crystal & space group & functional & ΔEf [eV per atom] \\
\hline
tetragonal ZrBaN2 & P4/nmm, #129 & HSE06 hybrid DFT & -1.4 \\
hexagonal Zn5Au & P-62m, #189 & PET-OMat-S (machine-learned potential) & -0.1 \\